| Crystal | Symmetry | Functional | Result |
|---|---|---|---|
| CaLaNi8C2 | P6/mmm | r²SCAN | electric field gradient (EFG) V_zz at calcium nuclei 3.90 ×10²¹ V/m²; EFG asymmetry parameter η at the Ca site 0.00; absolute value of the nuclear quadrupole coupling constant of calcium 3.85 MHz; highest zero-field quadrupole resonance frequency of the Ca nuclei 0.824 MHz; electric field gradient (EFG) V_zz at lanthanum nuclei 9.55 ×10²¹ V/m²; EFG asymmetry parameter η at the La site 0.00 |
| Ga₆InZn | Pmm2, no. 25 | r²SCAN | electric field gradient (EFG) V_zz at zinc nuclei 0.19 ×10²¹ V/m²; EFG asymmetry parameter η at the Zn site 0.16; absolute value of the nuclear quadrupole coupling constant of zinc 0.564 MHz; highest zero-field quadrupole resonance frequency of the Zn nuclei 0.168 MHz; electric field gradient (EFG) V_zz at indium nuclei -4.52 ×10²¹ V/m²; EFG asymmetry parameter η at the In site 0.16 |